Computed values

- GeGa2Te4 (I-4m2): SevenNet-0 (machine-learned potential) volume of the conventional unit cell (Z = 2) 403.8 Å³
- Na2S (Pnma): MACE-MPA-0+D3(BJ) (machine-learned potential) volume of the conventional unit cell 244.7 Å³, number of atoms in the cell 12, volume per atom 20.39 Å³
- intermetallic SrLaAg₂Ga₂ (P3̄m1, No. 164): r²SCAN volume of the conventional unit cell 151.6 Å³, number of formula units Z 1, volume per atom 25.27 Å³
- lithium thallium selenide Li₇TlSe₂ (I4/mmm, No. 139): r2SCAN+rVV10 volume of the conventional unit cell 358.8 Å³, number of atoms in the cell 20
- Mn (Im-3m): PET-OMat-S (machine-learned potential) (remark: not the ground state) volume of the conventional unit cell (2 atoms) 22.62 Å³
- cesium tin telluride CsSnTe₃ (P1̄, No. 2): GGA-PBEsol volume of the conventional unit cell 408.2 Å³, number of formula units Z 2
- beryllium thorium nitride BeThN₂ (Pnma, No. 62): r2SCANh volume of the conventional unit cell (Z = 4) 204.3 Å³
- Mg3Al (Pm-3m): CHGNet 0.3.0 (machine-learned potential) volume of the conventional unit cell (Z = 1) 83.40 Å³
- Te₂SeO₇ (Pmn2₁, No. 31): r2SCAN+D4 volume of the conventional unit cell (Z = 2) 304.6 Å³
- lutetium silicide Lu₅Si₃ (P6₃/mcm, No. 193): r2SCAN0 volume of the conventional unit cell (Z = 2) 360.0 Å³
- Ca₃Bi₂ (calcium bismuthide) (R3̄c, No. 167): r²SCAN volume of the conventional unit cell (hexagonal axes) 1177 Å³, number of atoms in the cell 30
- gallium aluminum arsenide GaAl₂As₃ (I4̄m2, No. 119): GFN1-xTB (tight binding) volume of the conventional unit cell (12 atoms) 269.2 Å³, volume per atom 22.44 Å³
- CsCl-type TaW: GGA-PBE volume of the conventional unit cell (2 atoms) 34.11 Å³
- L10 ZnPt (P4/mmm, No. 123): MS-PBEl volume of the conventional unit cell 28.04 Å³, number of formula units Z 1, volume per atom 14.02 Å³
- Ga5AlSb4As2 (Cm): PET-OMat-S (machine-learned potential) volume of the conventional unit cell (24 atoms) 668.7 Å³, volume per atom 27.86 Å³
- intermetallic U₂CoPtSn (Pmc2₁, No. 26): MS0 (remark: doubtful) volume of the conventional unit cell (10 atoms) 190.0 Å³
- intermetallic IrPb (Cmcm, No. 63): GGA-PBEsol volume of the conventional unit cell 164.9 Å³, number of formula units Z 4
- strontium titanium hydride SrTiH₄ (R3̄m, No. 166): HSE06 volume of the conventional unit cell (hexagonal axes) 189.9 Å³, number of formula units Z 3
- PbNiPt2O6 (Cmmm): MACE-MPA-0 (machine-learned potential) volume of the conventional unit cell 250.6 Å³, number of atoms in the cell 20, volume per atom 12.53 Å³
- Sr₃AsBi (Pmmn, No. 59): r²SCAN volume of the conventional unit cell (10 atoms) 364.7 Å³
- rubidium manganese aluminum oxide RbMn₂AlO₆ (R3̄, No. 148): r2SCAN+rVV10 volume of the conventional unit cell (hexagonal axes) 418.8 Å³, number of atoms in the cell 30
- pirquitasite (silver zinc tin sulfide) (I4̄, No. 82): ωB97X volume of the conventional unit cell 377.3 Å³, number of formula units Z 2, volume per atom 23.58 Å³
- rutile TiO2 (P42/mnm): PET-OMat-S (machine-learned potential) volume of the conventional unit cell (Z = 2) 64.21 Å³
- Be₈Si₈Sb₁₅N (C2, No. 5): HSEsol volume of the conventional unit cell 1438 Å³, number of atoms in the cell 64